When RuCa2O4 (space group Pbca, orthorhombic) is calculated with r²SCAN, the volume of the conventional unit cell (Z = 4) is 356.7 Å³ and the volume per atom is 12.74 Å³.
We ran GGA-PBE on A15 GaV3 and found that its volume of the conventional unit cell is 109.5 Å³ and its number of formula units Z is 2.
We ran PET-OMAD-S (machine-learned potential) on AlIn3P4 (space group Amm2, orthorhombic) and found that its volume of the conventional unit cell is 385.2 Å³ and its number of atoms in the cell is 16.
We ran GGA-PBEsol on L10 PtPd and found that its volume of the conventional unit cell is 29.46 Å³ and its number of atoms in the cell is 2.
We ran r²SCAN on Au2Ni4Si7 (space group C2/m, monoclinic) and found that its volume of the conventional unit cell (26 atoms) is 358.0 Å³.
When Ta2Si3 (space group C2/m, monoclinic) is calculated with MACE-MPA-0 (machine-learned potential), the volume of the conventional unit cell is 150.4 Å³, the number of formula units Z is 2 and the volume per atom is 15.04 Å³.
We ran GGA-PBEsol on Sn2HgZnP3Sb (space group P1, triclinic) and found that its volume of the conventional unit cell is 204.7 Å³ and its number of formula units Z is 1.
We ran r²SCAN on ordered inverse spinel In2MgO4 (space group P4122, tetragonal) and found that its volume of the conventional unit cell (28 atoms) is 350.0 Å³ and its volume per atom is 12.50 Å³.
We ran GGA-PBEsol on HfZnO3 (space group R3c, rhombohedral) and found that its volume of the conventional unit cell (hexagonal axes, 30 atoms) is 341.2 Å³.
We ran r2SCAN+U on FeBeF5 (space group C2/c, monoclinic) and found that its volume of the conventional unit cell (Z = 4) is 335.4 Å³.
We ran r²SCAN on Ta (space group Fm-3m) and found that its volume of the conventional unit cell is 74.74 Å³ and its number of atoms in the cell is 4.
We ran HSE06+D3 on AlBrI2 (space group P-1, triclinic) and found that its volume of the conventional unit cell is 345.2 Å³ and its number of formula units Z is 2.
When Zn4CdS3Te2 (space group R3m, rhombohedral) is calculated with r²SCAN, the volume of the conventional unit cell (hexagonal axes) is 726.6 Å³ and the number of formula units Z is 3.
We ran r2SCAN+rVV10 on Mg4TlAsSe4 (space group R3m, rhombohedral) and found that its volume of the conventional unit cell (hexagonal axes) is 810.9 Å³, its number of atoms in the cell is 30 and its volume per atom is 27.03 Å³.
We ran r2SCAN+rVV10 on PbSeO4 (space group P21/c, monoclinic) and found that its volume of the conventional unit cell is 354.0 Å³ and its number of atoms in the cell is 24.
We ran r²SCAN on Rh5MnSe8 (space group F-43m, cubic) and found that its volume of the conventional unit cell is 1133 Å³ and its number of formula units Z is 4.
When Ga3Al3Mn2 (space group Cmm2, orthorhombic) is calculated with GGA-PBEsol, the volume of the conventional unit cell is 219.5 Å³, the number of formula units Z is 2 and the volume per atom is 13.72 Å³.
We ran Stillinger-Weber (force field) on Hg3S2Te (space group Cc, monoclinic) and found that its volume of the conventional unit cell (24 atoms) is 663.9 Å³.
When CrSCl (space group P3m1, trigonal) is calculated with r2SCAN+rVV10, the volume of the conventional unit cell (3 atoms) is 59.09 Å³.
We ran PW91 on gray antimony (Sb) and found that its volume of the conventional unit cell (hexagonal axes, 6 atoms) is 192.6 Å³.
We ran GGA-PBEsol on PuP (space group Fm-3m, cubic) and found that its volume of the conventional unit cell is 173.1 Å³ and its number of atoms in the cell is 8.
When TiV5Sn2 (space group P-4m2) is calculated with r²SCAN, the volume of the conventional unit cell (Z = 1) is 130.0 Å³.
When Cd3As2 (space group I41/acd, tetragonal) is calculated with BEEF-vdW, the volume of the conventional unit cell (Z = 32) is 4422 Å³ and the volume per atom is 27.64 Å³.
We ran r2SCAN+rVV10 on GaTe (space group P63mc, hexagonal) and found that its volume of the conventional unit cell (Z = 8) is 486.4 Å³.